First-principles data

r2SCAN+rVV10 run on LuAgCs2Br6 (Fm-3m) finished: volume of the unit cell (Z = 4) = 1354 Å³
r2SCAN+rVV10 run on Ca4Rh (Cmce) finished: volume of the unit cell = 702.2 Å³, number of formula units Z = 4
optB86b-vdW run on α-SnO finished: volume of the unit cell (4 atoms) = 70.84 Å³, volume per atom = 17.71 Å³
PET-OMat-S (machine-learned potential) run on Ga2AgTi (P4/mmm) finished: volume of the unit cell = 65.42 Å³, number of atoms in the cell = 4
r2SCAN meta-GGA run on Er3Au (Pnma) finished: volume of the unit cell (Z = 4) = 432.8 Å³
DFT-LDA run on In2CO (P3m1) finished: volume of the unit cell = 63.66 Å³, number of atoms in the cell = 4
DFT (PBEsol) run on Ni2AsBi (P-6m2) finished: volume of the unit cell = 65.51 Å³, number of atoms in the cell = 4, volume per atom = 16.38 Å³
r2SCAN meta-GGA run on CaIrSb (Pnma) finished: volume of the unit cell = 257.9 Å³, number of formula units Z = 4, volume per atom = 21.49 Å³
MACE-MPA-0 (machine-learned potential) run on Bi2SO6 (C2/c) finished: volume of the unit cell = 473.0 Å³, number of atoms in the cell = 36
DFT (PBEsol) run on Pd2Yb (Fd-3m) (remark: doubtful: two programs disagree under PBEsol) finished: volume of the unit cell = 434.9 Å³, number of atoms in the cell = 24
r2SCAN meta-GGA run on Cu2Ge2O5 (P2/m) finished: volume of the unit cell (Z = 8) = 756.0 Å³
vdW-DF-C09 run on PdCs2I6 (I4/mmm) finished: volume of the unit cell = 683.5 Å³, number of formula units Z = 2
r2SCAN meta-GGA run on Ca2ZrRh4As3 (P-4m2) finished: volume of the unit cell = 183.3 Å³, number of atoms in the cell = 10, volume per atom = 18.33 Å³
MACE-MPA-0 (machine-learned potential) run on In2Sc2YN5 (Cm) finished: volume of the unit cell (Z = 2) = 255.3 Å³, volume per atom = 12.77 Å³
r2SCAN+U run on colquiriite-type FeCaLiF6 finished: volume of the unit cell (18 atoms) = 222.1 Å³, volume per atom = 12.34 Å³
HSE12s run on W7Cr2V3 (Immm) finished: volume of the unit cell = 342.0 Å³, number of atoms in the cell = 24
HSE06+D3(BJ) run on NbMgI4 (R-3m) finished: volume of the unit cell (hexagonal axes, 18 atoms) = 522.5 Å³
PBE+D3(BJ) run on ZrHf3Se8 (C2/m) finished: volume of the unit cell = 581.9 Å³, number of formula units Z = 2
MACE-MPA-0 (machine-learned potential) run on spinel Ga2CuO4 (Fd-3m) finished: volume of the unit cell (56 atoms) = 600.1 Å³
HSE06 hybrid DFT run on LiCuP2 (C2/m) finished: volume of the unit cell = 144.4 Å³, number of atoms in the cell = 8, volume per atom = 18.04 Å³
DFT (PBEsol) run on Cd2HgS2Se (Cmc21) finished: volume of the unit cell (Z = 4) = 624.1 Å³
PET-OMAD-S (machine-learned potential) run on GaRu4Y5 (P4/mmm) finished: volume of the unit cell = 195.8 Å³, number of formula units Z = 1
r2SCAN+U run on Cr2RbF6 (Pnma) finished: volume of the unit cell (Z = 4) = 522.4 Å³
DFT-LDA run on ZrAgRb2OF5 (I4mm) finished: volume of the unit cell (Z = 2) = 335.5 Å³
r2SCAN meta-GGA run on Pd6Ni2Sb (C2/m) finished: volume of the unit cell = 263.9 Å³, number of atoms in the cell = 18
r2SCAN meta-GGA run on Sr3Fe2O7 (I4/mmm) finished: volume of the unit cell (24 atoms) = 294.5 Å³, volume per atom = 12.27 Å³
HSE06+D3(BJ) run on GaS (R-3m) finished: volume of the unit cell (hexagonal axes, Z = 6) = 250.8 Å³, volume per atom = 20.90 Å³
r2SCAN meta-GGA run on Li6CrH8 (Fm-3m) finished: volume of the unit cell (Z = 4) = 529.8 Å³
r2SCAN meta-GGA run on K2PdC2O6 (C2/m) finished: volume of the unit cell = 310.4 Å³, number of formula units Z = 2
r2SCAN meta-GGA run on Ge2Si3C3 (Pm) finished: volume of the unit cell (8 atoms) = 104.1 Å³
DFT (PBEsol) run on PtFe2Mn3 (P3m1) (remark: not the ground state; doubtful) finished: volume of the unit cell = 68.01 Å³, number of atoms in the cell = 6
r2SCAN meta-GGA run on TiUNa2O6 (P21/c) finished: volume of the unit cell (20 atoms) = 243.8 Å³